* Al3CuPd2 (P4/mmm): r²SCAN imaginary part of the interband dielectric function at 0.5 eV 40, imaginary part of the interband dielectric function at 0.75 eV 32, imaginary part of the interband dielectric function at 1 eV 19, imaginary part of the interband dielectric function at 1.25 eV 15, imaginary part of the interband dielectric function at 1.5 eV 11, imaginary part of the interband dielectric function at 2 eV 9.6
* Ir3Ni5 (P4/mmm): r²SCAN imaginary part of the interband dielectric function at 0.5 eV 137, imaginary part of the interband dielectric function at 0.75 eV 84, imaginary part of the interband dielectric function at 1 eV 63, imaginary part of the interband dielectric function at 1.25 eV 59, imaginary part of the interband dielectric function at 1.5 eV 43, imaginary part of the interband dielectric function at 2 eV 28
* IrYGe (P-62m): r²SCAN imaginary part of the interband dielectric function at 3 eV 13, imaginary part of the interband dielectric function at 5 eV 11
* LaPd4Al6 (P-6m2): r²SCAN imaginary part of the interband dielectric function at 0.5 eV 80, imaginary part of the interband dielectric function at 0.75 eV 69, imaginary part of the interband dielectric function at 1 eV 35, imaginary part of the interband dielectric function at 1.25 eV 29, imaginary part of the interband dielectric function at 1.5 eV 18, imaginary part of the interband dielectric function at 2 eV 16
* CaRh5As2 (Immm): r²SCAN imaginary part of the interband dielectric function at 0.5 eV 61, imaginary part of the interband dielectric function at 0.75 eV 50, imaginary part of the interband dielectric function at 1 eV 44, imaginary part of the interband dielectric function at 1.25 eV 31, imaginary part of the interband dielectric function at 1.5 eV 29, imaginary part of the interband dielectric function at 2 eV 20
* ZrVB2 (Amm2): r²SCAN imaginary part of the interband dielectric function at 0.5 eV 61, imaginary part of the interband dielectric function at 0.75 eV 31, imaginary part of the interband dielectric function at 1 eV 29, imaginary part of the interband dielectric function at 1.25 eV 28, imaginary part of the interband dielectric function at 1.5 eV 26, imaginary part of the interband dielectric function at 2 eV 21
* ZrAl3-type InPd3 (I4/mmm): r²SCAN imaginary part of the interband dielectric function at 3 eV 10, imaginary part of the interband dielectric function at 5 eV 5.9
* V6Mo5Ni (Immm): r²SCAN imaginary part of the interband dielectric function at 3 eV 23, imaginary part of the interband dielectric function at 5 eV 13